1. InAuNi2 (space group P4/mmm): PBEsol conventional cell volume 56.80 Å³, number of atoms in the cell 4
2. Al5AgNi2 (space group P2): EAM (force field) conventional cell volume 123.8 Å³, number of formula units Z 1
3. 6R-calcium digermanide (space group R-3m): PET-MAD-S 1.6 (machine-learned potential) conventional cell volume (hexagonal axes) 422.6 Å³, number of atoms in the cell 18
4. Co4MoTa5 (space group P4/mmm): r2SCAN conventional cell volume 145.5 Å³, number of atoms in the cell 10
5. gray As (space group R-3m): HSE06+D3(BJ) conventional cell volume (hexagonal axes) 120.9 Å³, number of atoms in the cell 6
6. Zn3Hg2Se4Te (space group R3m): r2SCAN conventional cell volume (hexagonal axes) 791.3 Å³, number of atoms in the cell 30
7. ScBe2SbO6 (space group R-3): r2SCAN conventional cell volume (hexagonal axes, Z = 3) 299.1 Å³
8. Sc2PdO3S (space group P-6m2): PET-OMat-S (machine-learned potential) (remark: doubtful: it relaxed to a cell whose proportions differ from the given one's by over 8%) conventional cell volume 112.7 Å³, number of atoms in the cell 7
9. MoLu2N2O2 (space group P-6m2): PBEsol conventional cell volume (Z = 1) 90.09 Å³
10. Ca2HfTiO6 (space group P4/mbm): MACE-MPA-0+D3(BJ) (machine-learned potential) conventional cell volume (20 atoms) 242.6 Å³, volume per atom 12.13 Å³
11. MnAg2SiSe4 (space group I-4): r2SCAN conventional cell volume (Z = 2) 396.5 Å³
12. α-germanium: PBE conventional cell volume 191.0 Å³, number of atoms in the cell 8
13. CuRhHoSi2 (space group P4/nmm): r2SCAN conventional cell volume 157.7 Å³, number of formula units Z 2
14. inverse perovskite Ba3GeO (space group Pnma): r2SCAN+rVV10 conventional cell volume (20 atoms) 609.6 Å³
15. Mg4FrP3 (space group P4/mmm): r2SCAN+rVV10 conventional cell volume (8 atoms) 201.7 Å³, volume per atom 25.21 Å³
16. AlMoTi2 (space group P4/mmm): r2SCAN conventional cell volume (Z = 1) 64.20 Å³
17. La3Pt8Sn (space group R3m): r2SCAN conventional cell volume (hexagonal axes, 36 atoms) 713.9 Å³
18. K2Li2SeTe (space group P4mm): HSEsol+SOC conventional cell volume 158.0 Å³, number of formula units Z 1
19. Ni2PtMo6 (space group P-3m1): HISS conventional cell volume (Z = 1) 128.8 Å³
20. MnFe (space group Cmmm): MEAM (force field) conventional cell volume (Z = 6) 145.3 Å³
21. Pd3Co (space group I4/mmm): r2SCAN conventional cell volume (Z = 2) 113.6 Å³
22. CuCaP (space group P63/mmc): r2SCAN conventional cell volume 109.9 Å³, number of formula units Z 2, volume per atom 18.32 Å³
23. Ru4LaSrAs4 (space group C2/m): PBEsol conventional cell volume 371.2 Å³, number of formula units Z 2
24. Sn2CoCu5 (space group Pmm2): r2SCAN conventional cell volume 109.1 Å³, number of atoms in the cell 8, volume per atom 13.64 Å³
25. B1-MoN (space group Fm-3m): r2SCAN conventional cell volume 80.80 Å³, number of atoms in the cell 8
26. Sn4Pd3RhCa2 (space group P-4m2): r2SCAN conventional cell volume (Z = 1) 218.9 Å³
27. HgZn2SSe2 (space group Cm): r2SCAN conventional cell volume (12 atoms) 283.0 Å³, volume per atom 23.58 Å³
28. MgFe2B2 (space group I4/mmm): LDA conventional cell volume (Z = 2) 94.70 Å³
29. Sc2TeSe (space group R3m): SCAN conventional cell volume (hexagonal axes) 271.3 Å³, number of formula units Z 3, volume per atom 22.60 Å³
30. Si5B2Se (space group I-42m): PBE conventional cell volume (Z = 2) 264.2 Å³, volume per atom 16.51 Å³
31. cadmium metatitanate (space group R3c): r2SCAN conventional cell volume (hexagonal axes, Z = 6) 339.0 Å³, volume per atom 11.30 Å³
32. AlSc2Li3As3I3 (space group P31m): PET-OMat-S (machine-learned potential) conventional cell volume (Z = 1) 300.0 Å³